Calculated properties

At the MACE-MPA-0 (machine-learned potential) level, cadmium metastannate (P21/m) shows a cell volume V (Z = 2) of 156.3 Å³.
According to DFT-PBEsol, AsIn4S4Sb3Sn4 (R3m) has a unit cell volume (hexagonal axes) of 1388 Å³, a number of atoms in the cell of 48 and a volume per atom of 28.92 Å³.
At the DFT-PBE level, erbium arsenide (Fm-3m) shows a unit-cell volume (Z = 4) of 198.2 Å³.
According to DFT-PBEsol, Fe3Pd5Pt2 (P4/mmm) has a unit-cell volume of 138.5 Å³, a number of formula units Z of 1 and a volume per atom of 13.85 Å³.
According to DFT-r2SCAN, Fe2Rh9Zn (P4/mmm) has a volume of the unit cell of 162.4 Å³ and a number of formula units Z of 1.
At the DFT-r2SCAN level, CrGaSe8Ti3 (R3m) shows a cell volume V (hexagonal axes, Z = 3) of 860.7 Å³.
At the DFT-PBEsol level, rhombohedral Al4C3 (R-3m) shows a unit-cell volume (hexagonal axes) of 241.2 Å³, a number of formula units Z of 3 and a volume per atom of 11.48 Å³.
According to DFT-PBEsol, HgI3 (C2) has a unit-cell volume of 674.6 Å³ and a number of atoms in the cell of 16.
At the DFT-r2SCAN level, Co4Fe11MnNi2Pd2 (I4mm) shows a conventional cell volume (Z = 2) of 483.1 Å³ and a volume per atom of 12.08 Å³.
At the r2SCAN+rVV10 level, C11H11BrS3Si (P-1) shows a cell volume of 656.1 Å³ and a number of atoms in the cell of 54.
According to r2SCAN+rVV10, Cd2Ga2Se5 (P21) has a unit cell volume of 463.3 Å³ and a number of atoms in the cell of 18.
According to DFT-r2SCAN, MoNb2Ru (P4/mmm) has a unit-cell volume (4 atoms) of 64.91 Å³.